Computed values

[r²SCAN] K₄Pd₃Se₂ (P3̄m1, No. 164): net moment = 0.00 μB/formula unit
[r²SCAN] BiMn2SbO6 (R3) (remark: another spin order may be lower): net moment = 8.0 μB/formula unit
[r²SCAN] sodium orthostannate (P1̄, No. 2): net moment = 0.00 μB/formula unit
[r²SCAN] KScO2 (R-3m): net moment = 0.00 μB/formula unit
[r²SCAN] Pd2BeAl (Fm-3m): net moment = 0.00 μB/formula unit
[r²SCAN] Mn₃ZnC₂ (P6₃/mmc, No. 194): net moment = 7.19 μB/formula unit
[r²SCAN] LuCrO4 (I41/a): net moment = 0.00 μB/formula unit
[r2SCAN+rVV10] In₂WO₄ (P2₁2₁2₁, No. 19): net moment = 0.00 μB/formula unit
[r²SCAN] ThBeSi₃ (I4mm, No. 107): net moment = 0.00 μB/formula unit
[r²SCAN] SrCdZnF6 (Cmcm): net moment = 0.00 μB/formula unit
[optB88-vdW] CoTiO3 (R-3) (remark: in its own antiferromagnetic order): net moment = 0.00 μB/formula unit
[r²SCAN] ZnAs2 (P21/c): net moment = 0.00 μB/formula unit
[PBE+U] Co5SbO8 (R-3m) (remark: another spin order may be lower): net moment = 2.00 μB/formula unit
[r²SCAN] Fe₆IrPt (P4/mmm, No. 123): net moment = 19.0 μB/formula unit
[r²SCAN] LiTi₃O₄ (I4/mmm, No. 139) (remark: the magnetic order is undecided): net moment = 0.3 μB/formula unit
[r²SCAN] LiRh₃NbO₈ (R3̄m, No. 166) (remark: the magnetic order is undecided): net moment = 1.00 μB/formula unit
[PBEsol+SOC] Co2NiGe (P4/mmm) (remark: other calculations of this phase find no net moment): net moment = 2.09 μB/formula unit
[r²SCAN] Ni₇RhAs₇Se₈S (P1, No. 1): net moment = 0.00 μB/formula unit
[r2SCAN+U] CdNi₂O₄ (I4₁/amd, No. 141): net moment = 2.00 μB/formula unit
[DFT-LDA] CoMn₃Ni₄ (P4/mmm, No. 123) (remark: not the ground state): net moment = 6.78 μB/formula unit
[r2SCAN+rVV10] NbIO6 (P312): net moment = 0.00 μB/formula unit
[r²SCAN] Lu₂Co₂I (P6₃/mmc, No. 194): net moment = 2.86 μB/formula unit
[GGA-PBE] Co2GeSi (Pmma) (remark: another spin order may be lower): net moment = 1.09 μB/formula unit
[GGA-PBEsol] Rh₄Pt₆NiRu (P1̄, No. 2) (remark: another spin order may be lower): net moment = 0.94 μB/formula unit
[r²SCAN] Na₃WN₃ (Pc, No. 7): net moment = 0.00 μB/formula unit
[r²SCAN] GeTcO₄ (P2/c, No. 13): net moment = 0.00 μB/formula unit
[r²SCAN] Ni2RuWRe2O11F (Amm2) (remark: the magnetic order is undecided): net moment = 3.00 μB/formula unit
[HSE] BiBO (C222₁, No. 20): net moment = 0.00 μB/formula unit
[r²SCAN] LaCu₉Zn₄ (I4/mcm, No. 140): net moment = 0.00 μB/formula unit
[r2SCAN+U] Cu₁₆In₇SbO₃₂ (C2, No. 5): net moment = 0.00 μB/formula unit
[HSE] Ag₆O(SeO₃)₂ (R3̄m, No. 166): net moment = 0.00 μB/formula unit
[r²SCAN] Ti₃CoN (Cmcm, No. 63) (remark: the magnetic order is undecided): net moment = 0.00 μB/formula unit